Calculated properties

Formula, Space group, Theory, Result
ZnBeSi2N4, Pc, HSE06+D3, volume of the conventional unit cell 145.0 Å³; number of formula units Z 2
alpha-La₂S₃, -, PBE0, volume of the conventional unit cell 500.2 Å³; number of formula units Z 4; volume per atom 25.01 Å³